Simulation summary

Within HISS, titanium phosphide in Fm3̄m is found to have a unit-cell volume (8 atoms) of 119.5 Å³ and a volume per atom of 14.93 Å³.
hexagonal nickel selenide in P6₃/mmc was studied in LDA, where its unit-cell volume equals 57.31 Å³ and its number of formula units Z equals 2.
Within r2SCAN, Rb₃AgPu₂O₉ in P3̄m1 is found to have a unit-cell volume (Z = 1) of 238.5 Å³ and a volume per atom of 15.90 Å³.
Cd2ScBiO6 in R3 was studied in r2SCAN, where its unit-cell volume (hexagonal axes, 30 atoms) equals 388.6 Å³.